First-principles data

[r2SCAN] Ag₄SiGeTe₆ [Cm]: cell volume V = 743.2 Å³, number of formula units Z = 2, volume per atom = 30.97 Å³
[PBEsol] Sc₆In₂N [Fm3̄m]: unit cell volume = 705.3 Å³, number of formula units Z = 4
[mBEEF] post-perovskite MgGeO3 [Cmcm]: volume of the unit cell = 181.2 Å³, number of atoms in the cell = 20
[r2SCAN+rVV10] K₂LiVCl₆ [Fm3̄m]: unit cell volume (40 atoms) = 925.2 Å³